Calculations on O vacancy in Se2O5 (P21/c) (site 4e at 0.21 0.61 0.88) with HSE06 hybrid DFT (remark: From another starting structure this defect rearranged the whole cell, so a lower form exists, its energies are upper limits, and its levels may be wrong) yield an E(0/2-) - E_VBM of 2.93 eV and an E_CBM - E(0/2-) of 1.74 eV.
With r2SCAN meta-GGA, we obtain for wurtzite BeS (absolute temperature 300 K) a frequency at which the normalised accumulated lattice thermal conductivity for 100 nm crystallites reaches 50% of 206 1/cm and a frequency at which the normalised accumulated lattice thermal conductivity for 100 nm crystallites reaches 90% of 286 1/cm.
With r2SCAN with HSE06 band edges, we obtain for Va(S) in wurtz-stannite Cu₂CdSiS₄ (Wyckoff position 4b at (0.22, 0.84, 0.87)) a zero-phonon line for hole capture in charge state -1 of 1.95 eV, a structural relaxation energy after a defect of charge -1 captures a hole of 0.52 eV, a peak emission energy Eem for hole capture at charge -1 (if radiative) of 1.42 eV and an emission FWHM at room temperature for hole capture in charge state -1 of 0.40 eV.
With r2SCAN meta-GGA, we obtain for ScNi₂Zn₄ (I4/mmm) a color coordinate L* of 75, an a* of 4, a CIE 1976 b* coordinate of -2 and a CIELAB chroma C* of 5.
Calculations on Rh₂Cu₃ (I4/mmm) (external pressure of 4 GPa) with r2SCAN+D3(BJ)-ATM yield an electronic density of states near the Fermi level (within about 0.2 eV) of 0.852 states/eV per atom, a spin polarisation of the electronic states near the Fermi level of -43.90 % and a largest single-site spin moment (m_max) of 0.736 Bohr magnetons.
With r2SCAN meta-GGA, we obtain for AuCu3-type YPt₃ a reflectivity (450 nm) of 69 %, a reflectivity (550 nm) of 59 %, a reflectivity (633 nm) of 50 % and a reflectivity (650 nm) of 48 %.
With r2SCAN+rVV10 shifted to the HSE06 gap, we obtain for CsCeSnS₄ (P2₁/m) a RI at 589 nm (31° from the c axis) of 2.05, a n (E ∥ b, λ = 589 nm) of 2.08 and a refractive index at 589 nm in a direction 12° from the a axis of 2.14.
With r2SCAN meta-GGA, we obtain for BaMgO2 (Cmcm) (at 600 K) a heat-carrier mean free path (median) of 4.2 nm, a median velocity of the phonons responsible for heat conduction of 2.8 km/s and a median lifetime of heat-carrying phonons of 2.0 ps.